First-principles data

Ga$_{3}$AsSe$_{3}$ (Cm) was studied in r2SCAN+SOC (remark: The undoped crystal's own electrons and holes change the coefficient by 10 μV/K or more up to 10¹⁸ per cm³ at 900 K, and the second set's often at heavier doping and lower temperature too. Those values hang on the gap, and on giving electrons and holes the same relaxation time. r2SCAN usually makes a gap too narrow. HSE06 gives these bands a gap of 1.31 eV), where its intrinsic Seebeck coefficient at 600 K equals -444 μV/K and its intrinsic Seebeck coefficient at 900 K equals -311 μV/K.

Within DFT-PBEsol, LaNi$_{4}$Co (Cmmm) is found to have a formation energy from the elements of -0.2 eV per atom. Experiment gives LaNi4Co (CaCu5 type, P6/mmm) a formation enthalpy of -0.2544 eV/atom (298 K).